Simulation summary

At the r2SCAN+rVV10 level, Cs2PbHgF6 in R-3 shows a density of 6.42 g/cm³, an energy above competing phases of 6 meV/atom and a cohesive energy of 3.56 eV/atom.

At the r2SCAN+D3(BJ) level, rhombohedral Bi in R-3m (remark: doubtful) shows a density of states within about 0.4 eV of the Fermi level of 0.133 states/eV per atom.

According to r2SCAN+rVV10, RbAuTiTe3 in P21/m has a bulk modulus of 30 GPa.

According to r2SCAN+rVV10, Na2SiO3 in Cmc21 has a magnetic moment of 0.0 μB/atom.

At the r2SCAN+rVV10 level, K4ZnAs2 in R-3m shows a formation energy of -0.6 eV/atom.

At the constrained RPA (on r2SCAN's bands without spin) level, Li3MnO4 in Pmn21 (bands: r2scan) shows a repulsion U in the frontier d bands by constrained RPA of 4.4 eV, a Hund's coupling J in the frontier d bands by constrained RPA of 0.40 eV, a ratio U/W of the frontier d bands by constrained RPA of 12.64 and a ratio of the cost of moving an electron between two ions to its orbitals' spread by hopping of 14.61.

At the PET-OMAD-S (machine-learned potential) level, ordered Sr0.75Ca0.25 in Pm-3m shows a formation energy of 0.0 eV/atom.

At the HSE06 level, CsLaS2 in R3m shows a calculated band gap of 3.5 eV.

According to r2SCAN+rVV10, PtSnS in R3 has a volume of 19 Å³/atom.

According to r2SCAN, Sc2Zr3O9 in P-1 (remark: without LO-TO splitting) has a highest zone-center phonon of 760 cm-1.

According to r2SCAN, LiSn in Pm-3m has a density of 5.20 g/cm³, an energy above competing phases of 27 meV/atom, a cohesive energy of 2.72 eV/atom and a states at Fermi level of 0.30 per eV per atom.

According to PBEsol, ZrSnGeSiO8 in Pm has a formation energy of -2.4 eV/atom.